Calculated properties

crystal; symmetry; functional; result
orthorhombic MoCrB₂; Amm2; r²SCAN; largest spin moment within a sphere 1.48 μB
V6RuRh5; P2/m; r²SCAN; largest spin moment within a sphere 0.70 μB
triclinic Yb₂Cu₃(TeO₃)₄Cl₄; P1̄; r2SCAN+U+rVV10; largest spin moment within a sphere 0.93 μB
cubic NbVF₆; Fm3̄m; r2SCAN+U; largest spin moment within a sphere 2.18 μB
monoclinic HgVTeO₆; C2/c; r²SCAN; largest spin moment within a sphere 0.74 μB
monoclinic Cu₂MnSnSe₂S₂; C2; r²SCAN; largest spin moment within a sphere 4.17 μB
HfCr4Al; F-43m; r²SCAN; "largest spin moment within a sphere 2.46 μB; best other order less best altermagnet -18 meV per magnetic atom"
monoclinic V₅O₁₂; C2; r2SCAN+U; largest spin moment within a sphere 0.77 μB
orthorhombic CoPt₅; Amm2; r²SCAN; largest spin moment within a sphere 2.31 μB
La2Fe4Sb5; Cm; r²SCAN; largest spin moment within a sphere 2.88 μB
trigonal CdPdNpO₆; P3̄1c; r²SCAN; largest spin moment within a sphere 1.04 μB
CsMnCl4; C2/m; r2SCAN+U+rVV10; largest spin moment within a sphere 3.65 μB
PbFe2I8; C2/m; r2SCAN+U+rVV10; largest spin moment within a sphere 3.80 μB
monoclinic C₄H₄BrCuO₄PS; P2₁/c; r2SCAN+rVV10; "largest spin moment within a sphere 0.70 μB; best other order less best altermagnet -0.5 meV per magnetic atom"
FePd9Te2; P4/mmm; r²SCAN; largest spin moment within a sphere 3.59 μB
orthorhombic NbVIrPt; Pmmm; r²SCAN; largest spin moment within a sphere 1.29 μB